First-principles data

SrCaPb2TeS3 (space group Pm, #6) by PET-OMat-S (machine-learned potential) -> conventional cell volume 233.0 Å³, number of atoms in the cell 8, volume per atom 29.12 Å³
RbPt2Se2S (space group C2/m, #12) by PET-OMat-S+D3(BJ) (machine-learned potential) -> conventional cell volume 604.5 Å³, number of formula units Z 4
LiMgMo2N4 (space group P-3m1, #164) by DFT (r2SCAN) -> conventional cell volume 76.64 Å³, number of formula units Z 1, volume per atom 9.580 Å³
tantalum nitride (space group Pm-3m, #221) by optPBE-vdW -> conventional cell volume 77.46 Å³, number of formula units Z 3
Mg2CoCu3 (space group R-3m, #166) by hybrid DFT (HSE06) -> conventional cell volume (hexagonal axes) 251.9 Å³, number of formula units Z 3
Ge2BiSbTe5 (space group Cm) by DFT (LDA) -> conventional cell volume 548.1 Å³, number of atoms in the cell 18
sodium tin trichloride (space group Pna2_1, #33) by r2SCAN+rVV10 -> conventional cell volume (Z = 4) 517.4 Å³, volume per atom 25.87 Å³
AgNi2AlTe4 (space group I-42m) by DFT (LDA) -> conventional cell volume 407.5 Å³, number of atoms in the cell 16, volume per atom 25.47 Å³
CuNbAl2 (space group P4/mmm) by hybrid DFT (HSE06) -> conventional cell volume 59.17 Å³, number of formula units Z 1, volume per atom 14.79 Å³
Cd2TiSnO6 (space group R3) by DFT (LDA) -> conventional cell volume (hexagonal axes, 30 atoms) 361.8 Å³
BeAg2SnTeS3 (space group P1, #1) by DFT-PBEsol -> conventional cell volume (Z = 1) 179.8 Å³
YZrN2 (space group P4/mmm, #123) by PET-OMat-S (machine-learned potential) -> conventional cell volume 53.03 Å³, number of atoms in the cell 4
LiNbO3-type zinc metagermanate by DFT-PBEsol -> conventional cell volume (hexagonal axes) 287.4 Å³, number of atoms in the cell 30, volume per atom 9.581 Å³
Ce5C2Cl9 (space group P-1, #2) by r2SCAN+U -> conventional cell volume (32 atoms) 778.2 Å³
zinc-blende indium antimonide by DFT (r2SCAN) -> conventional cell volume (Z = 4) 281.7 Å³
CoPb2 (space group I4/mcm) by hybrid DFT (HSE06) -> conventional cell volume (12 atoms) 243.8 Å³
Mg3Pt (space group P6_3cm, #185) by DFT (r2SCAN) -> conventional cell volume (24 atoms) 451.0 Å³
beryllium silicon nitride (space group I-42d, #122) by DFT-PBEsol -> conventional cell volume 276.8 Å³, number of formula units Z 8, volume per atom 8.651 Å³
Sr4ZrTi3O12 (space group Im-3m, #229) by SevenNet-0+D3(BJ) (machine-learned potential) -> conventional cell volume (40 atoms) 505.8 Å³
Sc3Ga2N5 (space group R-3m, #166) by r2SCAN+rVV10 -> conventional cell volume (hexagonal axes) 315.1 Å³, number of atoms in the cell 30, volume per atom 10.50 Å³
Sn3Ge3Si2 (space group R3m, #160) by DFT (r2SCAN) -> conventional cell volume (hexagonal axes) 636.0 Å³, number of formula units Z 3
K2PdS3 (space group C2/m, #12) by r2SCAN+rVV10 -> conventional cell volume (Z = 4) 552.8 Å³
YZn2Sn2 (space group Cmcm, #63) by PET-OMat-S (machine-learned potential) -> conventional cell volume 434.5 Å³, number of atoms in the cell 20
Ti2GaC MAX phase (space group P6_3/mmc, #194) by DFT-PBEsol -> conventional cell volume (Z = 2) 106.8 Å³, volume per atom 13.35 Å³